{"compound": "cubic USi3", "space_group": "Pm-3m", "method": "GGA-PBE", "μ_spin(U) [Bohr magnetons]": 0.00}